DFT results

When a (2 2 1)-oriented orthorhombic Ca1 Ga3 La1 S7 surface (space group Cmm2) is calculated with r2SCAN+rVV10, the surface energy is 0.67 J/m2. When the (10-10) surface of CaCuBi (space group P63/mmc) (ending in half a plane of Ca over CuBi) is calculated with r2SCAN+rVV10, the surface energy is 1.05 J/m2.